Calculated properties

formula	space group	case	method	result
LiTaIrAl	F-43m	at p = 12 GPa	PBEsol+D3(BJ)-ATM	lowest optical phonon at the zone centre (negative if imaginary) 202.0 cm⁻¹; birefringence (extraordinary less ordinary index) 0.000
YSH	P63/mmc	-	HSE06	lowest optical phonon at the zone centre (negative if imaginary) 127.4 cm⁻¹
KTlO2	P-3m1	-	PBEsol	lowest optical phonon at the zone centre (negative if imaginary) 68.78 cm⁻¹
CaMg3Sb2N6	P1	-	PET-OMat-S (machine-learned potential)	lowest optical phonon at the zone centre (negative if imaginary) 132.5 cm⁻¹